Calculations on monoclinic Ba6AsP2Cl3 (space group C2/m) with r2SCAN+rVV10 yield a principal component of the electric field gradient at the arsenic site of 3.54 ×10²¹ V/m², an asymmetry parameter η of the As EFG tensor of 0.01, an absolute value of eQV_zz/h at the arsenic nucleus of 26.6 MHz, a highest pure quadrupole resonance frequency of arsenic of 13.3 MHz, a principal component of the electric field gradient at the phosphorus site of 1.39 ×10²¹ V/m² and an asymmetry parameter η of the P EFG tensor of 0.01.
Calculations on monoclinic C6H8CdN6O6 (space group P21/c) with r2SCAN+rVV10 yield a principal component of the electric field gradient at the cadmium site of 8.48 ×10²¹ V/m² and an asymmetry parameter η of the Cd EFG tensor of 0.75.